First-principles data

Al2 Ge2 Se1 Te1 in P2/m, monoclinic
functional: r2SCAN+rVV10
average Ge-site bond length (4 nearest neighbors): 2.442 Å